Calculated properties

Compound	Symmetry	System	expt.	Method	Remark	Result
AuOF	No. 148	n-type conduction	-	HSE06 + SOC	-	highest power factor over relaxation time (300 K) 8.5 ×10¹⁰ W/(m K² s); highest power factor over relaxation time (600 K) 13 ×10¹⁰ W/(m K² s); highest power factor over relaxation time (900 K) 15 ×10¹⁰ W/(m K² s)
Te2O5	No. 14	-	Te2O5 (P21): density 5.69 g/cm³	DFT-HSE06	-	computed least direct gap 3.33 eV; density 5.43 g/cm³; energy above competing phases 6 meV/atom
Sc5Mg2Pd2Pt	P4/mbm	-	-	DFT-r2SCAN	-	absorption of a small sphere in water (400 to 700 nm) 25 μm²/μm³; absorption of a small sphere in water (700 to 1350 nm) 6.0 μm²/μm³
Y6InBiCO	No. 216	-	-	HSE12	-	volume 23 Å³ per atom
Mg2AgIn	I4/mmm	-	-	DFT-r2SCAN	-	nearest neighbours (Mg–Ag) 3.01 Å; nearest neighbours (Mg–In) 3.01 Å
AgZnBr3	No. 12	-	-	r2SCAN+rVV10	-	mean Bader charge (Ag) 0.52 e; mean Bader charge (Zn) 1.02 e; mean Bader charge (Br) -0.51 e
Ba6Au5Ge	No. 65	-	-	DFT-r2SCAN	-	states at the Fermi level per eV per atom of its element (Ba 5d) 1.01; states at the Fermi level per eV per atom of its element (Au 5d) 0.051; states at the Fermi level per eV per atom of its element (Ge 4s) 0.025; states at the Fermi level per eV per atom of its element (Ge 4p) 0.72
Y2IrGa3	No. 8	-	-	DFT-PBEsol	-	longitudinal speed of sound in a polycrystal 4.412 km/s; transverse speed of sound in a polycrystal 2.366 km/s; elastic Debye temperature 293.8 K
Co2Ni3Pt	No. 166	-	-	DFT-r2SCAN	-	site moments (Ni) 0.83 μB; site moments (Pt) 0.35 μB
Al2B3P4Sb	No. 160	-	-	DFT-HSE06	-	energy of formation -0.2 eV per atom
Ag7NiF12	No. 148	-	-	r2SCAN+U	-	electrons per atom (filled shells, Ag 4d) 9.6; band centre from the Fermi level (filled shells, Ag 4d) -2.17 eV; electrons per atom (filled shells, Ni 3d) 8.1; band centre from the Fermi level (filled shells, Ni 3d) -2.83 eV; electrons per atom (filled shells, F 2p) 5.7; band centre from the Fermi level (filled shells, F 2p) -4.13 eV
P63/mmc Ti2AlN(0001) on R3c ZnSnO3(11-20)	-	-	-	r2SCAN+rVV10	-	shortest distance across 1.96 Å; interface dipole -0.290 eV
Ba2AgAu3Sb4	P-4m2	-	-	r2SCAN+rVV10	-	nearest neighbours (Au–Sb) 2.70 Å; nearest neighbours (Ag–Sb) 2.83 Å; nearest neighbours (Ba–Ag) 3.65 Å
SrLiAs	No. 194	-	-	DFT-HSE06	-	bulk modulus 43 GPa
V3Se4	No. 12	-	-	DFT-r2SCAN	-	resistivity times mean free path along worst axis 556 ×10⁻¹⁶ Ω m²
LaCuGe	No. 194	-	-	DFT-r2SCAN	-	absorption of a small sphere in water (400 to 700 nm) 15 μm²/μm³; absorption of a small sphere in water (700 to 1350 nm) 4.9 μm²/μm³
Tl3TeO3F3	R3	Zn substituting for Tl (next to 3 F and 3 O), 1 in 9	-	DD-r2SCANH	doubtful	computed widest gap near the Fermi level 2.164 eV
CaBi2O6	No. 136	n-type conduction	-	r2SCAN + SOC	The undoped crystal's own electrons and holes change the coefficient by 10 μV/K or more up to 10¹⁸ per cm³ at 300 K, up to 10¹⁹ at 600 K and up to 10¹⁹ at 900 K, and the second set's often at heavier doping and lower temperature too. Those values hang on the gap, and on giving electrons and holes the same relaxation time. r2SCAN usually makes a gap too narrow. HSE06 gives these bands a gap of 0.99 eV	highest power factor over relaxation time (300 K) 2.0 ×10¹⁰ W/(m K² s); highest power factor over relaxation time (600 K) 5.3 ×10¹⁰ W/(m K² s); highest power factor over relaxation time (900 K) 9.5 ×10¹⁰ W/(m K² s)
A-type Eu2O3	No. 164	-	Eu2O3 (phase not stated): static permittivity 15 (gate dielectric)	PBEsol+U	-	static permittivity 21
YCuSe2	No. 12	F on the Se site, most favourable growth environment for this defect, position 4i, (x, y, z) = (0.38, 0, 0.71)	-	r2SCAN with HSE06 band edges	-	formation energy with Fermi level at valence band top (charge +1) 0.68 eV; formation energy with Fermi level at valence band top (charge -1) 4.10 eV
BiPS4	P21/c	-	-	r2SCAN+rVV10	-	electrons per atom (filled shells, Bi 6s) 2.0; band centre from the valence band top (filled shells, Bi 6s) -9.59 eV; electrons per atom (filled shells, Bi 6p) 2.1; electrons per atom (filled shells, P 3p) 2.8; electrons per atom (filled shells, S 3p) 4.5; band centre from the valence band top (filled shells, S 3p) -2.19 eV
Na2Au2P2S6	No. 5	-	-	DFT-r2SCAN	-	mean Bader basin volume (Na) 10.7 Å³; mean Bader basin volume (Au) 26.0 Å³; mean Bader basin volume (P) 11.4 Å³; mean Bader basin volume (S) 29.4 Å³
ZrSe3 on MoSi2N4	-	-	-	HSE06 with r2SCAN's spin-orbit shift	-	computed lower sheet's gap 2.40 eV; computed upper sheet's gap 1.22 eV
C13H10CdFNO5	P-1	-	-	r2SCAN+rVV10	-	shear modulus 6.7 GPa; Young's modulus 17.7 GPa; Poisson ratio 0.31; density 2.06 g/cm³; hydrostatic bulk modulus 13.2 GPa; universal anisotropy index 3.5